* defect stannite zinc gallium sulfide: PBE+D3(BJ) volume of the unit cell (14 atoms) 284.8 Å³
* GaMnGe in P4/nmm: PBEsol cell volume V (6 atoms) 87.29 Å³